Calculated properties

formula & symmetry & method & remark & result \\
\hline
Y2HfRh3 & P-3m1 & r2SCAN & - & cell volume (Z = 1) 114.0 Å³ \\
La12Cu5AlSi3Se9S19 & P1 & rev-vdW-DF2 & - & cell volume (Z = 1) 1124 Å³ \\
Na2TaBiO6 (sodium tantalum bismuth oxide) & R3 & MACE-MPA-0 (machine-learned potential) & - & cell volume (hexagonal axes, Z = 3) 391.4 Å³ \\
IrB3S3 & Cmc21 & PBEsol & - & cell volume 333.8 Å³; number of formula units Z 4; volume per atom 11.92 Å³ \\
BiTa7O19 (bismuth tantalum oxide) & P-6c2 & r2SCANh & - & cell volume (54 atoms) 668.5 Å³ \\
ordered Ta0.8Nb0.2N & P-6m2 & r2SCAN & - & cell volume 107.9 Å³; number of atoms in the cell 10 \\
Nb6Cu7 & R-3m & PBEsol & - & cell volume (hexagonal axes) 550.0 Å³; number of formula units Z 3 \\
PdNiSi2 & Pmc21 & PBEsol & - & cell volume 105.3 Å³; number of formula units Z 2 \\
ZrTi4Fe5 & P4/mmm & r2SCAN & - & cell volume 141.6 Å³; number of formula units Z 1 \\
AuGeSb & P3m1 & PET-OMat-S (machine-learned potential) & doubtful: it relaxed to a cell whose proportions differ from the given one's by over 8% & cell volume 68.03 Å³; number of atoms in the cell 3 \\
BaMnFeP2 (barium manganese iron phosphide) & I-4m2 & r2SCAN & - & cell volume (Z = 2) 195.3 Å³; volume per atom 19.53 Å³ \\
InAlPAs & R3m & PET-OMAD-S (machine-learned potential) & - & cell volume (hexagonal axes) 288.9 Å³; number of formula units Z 3 \\